DFT results

Na$_2$Zn$_3$(SeO$_3$)$_4$ (No. 15) / r2SCAN+rVV10 / computed E$_{gap}$: 4.0 eV
Rh$_6$Ga$_5$ (No. 71) / DFT-r2SCAN / computed E$_{gap}$: 0.0 eV
Na$_2$NiMn$_2$O$_6$ (No. 12) / DFT-HSE06 / computed E$_{gap}$: 3.0 eV
NaPbYCl$_6$ (No. 163) / DFT-HSE06 / computed E$_{gap}$: 4.9 eV
CsNdSb$_4$O$_{12}$ (No. 162) / DFT-HSE06 (remark: 4f levels left out) / computed E$_{gap}$: 4.8 eV
C$_{22}$H$_{14}$Br$_2$F$_4$N$_6$O$_2$Zn (No. 5) / r2SCAN+rVV10 / computed E$_{gap}$: 2.5 eV
Cs4RbCuSb2 (R-3m) / DFT-HSE06 / computed E$_{gap}$: 1.2 eV
Y$_6$TaO$_{12}$ (No. 148) / DFT-r2SCAN / computed E$_{gap}$: 0.0 eV
ZnMnWO$_6$ (No. 102) / DFT-HSE06 / computed E$_{gap}$: 2.5 eV
Cs2NiTeO6 (P-3m1), at 4 GPa / DD-RSH-CAM / computed E$_{gap}$: 5.0 eV
Cu$_3$BiO$_4$ (No. 121) / DFT-HSE06 / computed E$_{gap}$: 0.0 eV
SrSn$_3$Se$_4$ (No. 65) / DFT-HSE06 / computed E$_{gap}$: 0.1 eV
Rb12PuO7 (R-3) / DFT-HSE06 / computed E$_{gap}$: 0.0 eV
AgMnSe2 (P3m1) / DFT-HSE06 / computed E$_{gap}$: 0.0 eV
Pb$_7$SnTe$_8$ (No. 225) / GW (G0W0 from r2SCAN) / computed E$_{gap}$: 0.8 eV
tetragonal PbTiO3 (P4mm) / WC / computed E$_{gap}$: 1.7 eV
α-UCdO$_4$, (0001) in-plane biaxial strain of +1.5% / DFT-HSE06 / computed E$_{gap}$: 3.5 eV